Task: estimate the r²SCAN+rVV10 result for Rh<sub>3</sub>Te<sub>4</sub> [C2/m, No. 12].
Answer: unit cell volume (14 atoms) 306.0 Å³ and volume per atom 21.86 Å³

Task: estimate the DFT (r2SCAN) result for Al<sub>5</sub>NP<sub>2</sub>As<sub>2</sub> [R3m, No. 160].
Answer: cell volume V (hexagonal axes, 30 atoms) 578.2 Å³

Task: estimate the optB88-vdW result for orthorhombic perovskite potassium metaniobate.
Answer: unit cell volume (Z = 2) 132.8 Å³

Task: estimate the hybrid DFT (HSE06) result for Al6WO12 [R-3].
Answer: volume of the conventional unit cell (hexagonal axes, 57 atoms) 504.4 Å³

Task: estimate the SevenNet-0 (machine-learned potential) result for OsSnBaO<sub>6</sub> [C2, No. 5].
Answer: volume of the conventional unit cell 293.1 Å³ and number of atoms in the cell 18

Q: What does optPBE-vdW give for Bi<sub>2</sub>MgBa [P4/nmm, No. 129]?
A: The cell volume V is 281.5 Å³ and the number of formula units Z is 2.

Q: What does r²SCAN+U give for NiCuP<sub>2</sub>O<sub>7</sub> [C2, No. 5]?
A: The unit cell volume (22 atoms) is 233.9 Å³.

Task: estimate the DFT-PBEsol result for AlGa<sub>3</sub>PAs<sub>3</sub> [P3m1, No. 156].
Answer: cell volume 176.7 Å³, number of formula units Z 1 and volume per atom 22.09 Å³

Task: estimate the DFT-PBEsol result for Pb3SeTe2 [P-3m1].
Answer: volume of the unit cell 190.0 Å³, number of atoms in the cell 6 and volume per atom 31.67 Å³

Task: estimate the DFT-PBEsol result for Al<sub>9</sub>Ta<sub>2</sub>Ti [Fmmm, No. 69].
Answer: unit cell volume 747.8 Å³, number of atoms in the cell 48 and volume per atom 15.58 Å³

Q: What does r²SCAN+rVV10 give for RuBiLaO<sub>5</sub> [P2/m, No. 10]?
A: The unit cell volume is 221.8 Å³ and the number of atoms in the cell is 16.

Q: What does DFT (r2SCAN) give for CrHfB<sub>4</sub> [P6/mmm, No. 191]?
A: The conventional cell volume (Z = 1) is 53.22 Å³.

Task: estimate the SevenNet-0 (machine-learned potential) result for CaCdCo4O8 [F-43m].
Answer: conventional cell volume 614.1 Å³ and number of formula units Z 4

Task: estimate the r²SCAN+D3(BJ) result for C<sub>8</sub>H<sub>4</sub>Cl<sub>2</sub>O<sub>2</sub> [C2/c, No. 15].
Answer: unit cell volume (Z = 4) 773.3 Å³ and volume per atom 12.08 Å³

Task: estimate the DFT (r2SCAN) result for Ga<sub>2</sub>Cu<sub>2</sub>Sm [I4/mmm, No. 139].
Answer: volume of the unit cell (Z = 2) 173.2 Å³

Task: estimate the r²SCAN+rVV10 result for manganese distannide [I4/mcm, No. 140].
Answer: volume of the conventional unit cell (Z = 4) 247.7 Å³

Task: estimate the DFT-PBE result for Co<sub>2</sub>NbP [I4<sub>1</sub>/amd, No. 141].
Answer: unit cell volume 399.7 Å³, number of atoms in the cell 32 and volume per atom 12.49 Å³

Q: What does r²SCAN+rVV10 give for Be<sub>2</sub>SiTe<sub>4</sub> [I-42m, No. 121]?
A: The cell volume V (Z = 2) is 386.8 Å³.

Task: estimate the hybrid DFT (HSE06) result for LiBa4Bi3O12 [Im-3m].
Answer: volume of the unit cell 609.6 Å³, number of atoms in the cell 40 and volume per atom 15.24 Å³

Q: What does DFT (r2SCAN) give for Os<sub>3</sub>ScB<sub>4</sub> [Cmcm, No. 63]?
A: The volume of the conventional unit cell is 341.4 Å³, the number of formula units Z is 4 and the volume per atom is 10.67 Å³.

Task: estimate the DFT (r2SCAN) result for CuZr<sub>2</sub>Ge [P4/mmm, No. 123].
Answer: volume of the unit cell 71.43 Å³, number of formula units Z 1 and volume per atom 17.86 Å³

Task: estimate the PET-OMAD-S (machine-learned potential) result for Si<sub>2</sub>CGe [P3m1, No. 156].
Answer: cell volume (Z = 2) 119.7 Å³

Q: What does DFT (r2SCAN) give for GaCu<sub>3</sub>Sr<sub>4</sub>O<sub>8</sub> [I4/mmm, No. 139]?
A: The unit cell volume is 444.8 Å³, the number of atoms in the cell is 32 and the volume per atom is 13.90 Å³.

Q: What does DFT-PBEsol give for Fe2Ni6N [Fm-3m]?
A: The conventional cell volume is 371.9 Å³ and the number of atoms in the cell is 36.